Calculated properties

r2SCAN with independent particles and HSE06's gap, at 589 nm run on InSnF3 (space group P4mm), gap: HSE06, wavelength: 589, thickness: 500 finished: real part of the refractive index at 589 nm (provided the direct gap exceeds the photon energy) = 1.95, birefringence at 589 nm (if below the direct band gap) = 0.045
LAK run on rutile magnesium fluoride, +2% uniaxial strain parallel to [001] finished: orientationally averaged effective hole mass (harmonic average) = 2.915 m₀, energy relative to the unstrained structure = 2.144 meV atom⁻¹, uniaxial stress σ (positive in tension) = 3.488 GPa
r²SCAN run on KYO2 (space group R-3m) finished: modulus of elasticity in shear = 55 GPa, Young modulus = 136 GPa
r2SCAN+U+rVV10 run on TiMoBr2Cl4 (space group C2) finished: formation enthalpy = -1.45 eV/atom
HSE06@PBE run on Mg3SSeTe (space group P3m1), (11-20) surface, d_slab = 8.5 Å finished: theoretical minimum vertical band gap = 3.123 eV
PBEsol+DMFT at 600 K, paramagnetic run on NbV2O6 (space group P-31m), double counting: following, kelvin: 600 finished: Eg (DMFT, paramagnetic) = 0.0 eV, m*/m_band (DMFT) = 3.0, Sommerfeld coefficient γ per formula unit from DMFT = 76.9 mJ/(mol K²), largest screened local moment along one axis from paramagnetic DMFT = 1.2 μ_B, largest equal-time local moment along one axis in DMFT = 1.79 μ_B
PBE+D3(BJ) run on SnSiCS, sheet, two layers, turned 180°, Sn over Sn (remark: doubtful) finished: workfunction = 3.62 eV
r2SCAN+rVV10 run on ordered Mg0.5Cd0.5SiAs2 (space group P222_1) finished: density = 4.36 g/cm³, energy above the convex hull of competing phases = 0 meV atom⁻¹, cohesive energy = 3.43 eV/atom